First-principles data

[r2SCAN+rVV10] InTaF₈ (P321): volume of the conventional unit cell = 264.4 Å³, number of formula units Z = 2, volume per atom = 13.22 Å³
[r2SCAN+rVV10] CsLiAlSb₂ (C2/m): volume of the conventional unit cell (20 atoms) = 623.2 Å³
[DFT (r2SCAN)] HfIr₂VO₈ (C222): volume of the conventional unit cell = 293.3 Å³, number of formula units Z = 2, volume per atom = 12.22 Å³
[DFT (LDA)] 1T-tin diselenide: volume of the conventional unit cell = 74.07 Å³, number of formula units Z = 1
[DFT (r2SCAN)] Zr₂Pd₂AlBi (I4̄2d): volume of the conventional unit cell (Z = 4) = 509.8 Å³
[DFT (r2SCAN)] NiNbTe₂ (Pmna): volume of the conventional unit cell (Z = 4) = 381.1 Å³
[SevenNet-l3i5 (machine-learned potential)] eta-AuSn₄ (Ccce): volume of the conventional unit cell = 526.7 Å³, number of atoms in the cell = 20
[r2SCAN+D3(BJ)-ATM] Ru₂CuAl₃ (Amm2): volume of the conventional unit cell = 160.4 Å³, number of atoms in the cell = 12
[DFT (r2SCAN)] ScFe₁₀Si₂ (Immm): volume of the conventional unit cell (Z = 2) = 324.2 Å³
[PET-MAD-S 1.6 (machine-learned potential)] CdHgZn₂Te₄ (Pm): volume of the conventional unit cell (8 atoms) = 254.6 Å³
[SevenNet-0 (machine-learned potential)] TiNi8 (I4/mmm): volume of the conventional unit cell (18 atoms) = 198.6 Å³, volume per atom = 11.03 Å³
[DFT (r2SCAN)] BaTcO₃ (Pm3̄m): volume of the conventional unit cell (5 atoms) = 65.60 Å³